crystal  space group  functional  result
Mo₂RhNi  #47  BEEF-vdW  conventional cell volume (4 atoms) 56.60 Å³; volume per atom 14.15 Å³
CuBe2AlTe4  I-42m  r2SCAN+rVV10  volume of the conventional unit cell (Z = 2) 395.2 Å³; volume per atom 24.70 Å³
MgCoGa  #107  r²SCAN  cell volume 85.68 Å³; number of formula units Z 2
LaAuZnGa₂  #119  r2SCAN+D3(BJ)-ATM  unit cell volume 199.2 Å³; number of atoms in the cell 10; volume per atom 19.92 Å³
TiMn₂B₂  #139  r²SCAN  unit cell volume (10 atoms) 100.8 Å³
Mg₂BeCdS₄  #160  GGA-PBEsol  volume of the conventional unit cell (hexagonal axes, 48 atoms) 1003 Å³
anatase (titanium dioxide)  -  GGA-PBE  volume of the conventional unit cell (12 atoms) 140.8 Å³
Ba₃TeO₄Br₂  #38  r2SCAN+rVV10  unit cell volume (20 atoms) 470.6 Å³